crystal & symmetry & case & theory & result \\
\hline
MgVRh & I4/mmm & - & r²SCAN & permittivity at 633 nm (ε1) -2.7; permittivity at 633 nm (ε2) 33 \\
ordered SnTa$_{0.5}$Nb$_{0.5}$S$_{2}$(10$\bar{1}$1) & P$\bar{6}$m2 & terminated by a half layer of S over Sn, S, S and Ta & r²SCAN & work function 4.76 eV \\